Computed values

When a-Sn15.2In8.9Ge7.4Ga3.9O64.5 is calculated with r2SCAN with HSE06's shift (remark: a learned potential made the glass), the RI at 633 nm is 2.019.
We ran r2SCAN with HSE06's shift on a-SiB0.188C0.458N0.438 (ρ = 2.613 g/cm³) (remark: a learned potential made the glass; this method failed a lab check: refractive index) and found that its RI at 633 nm is 3.018.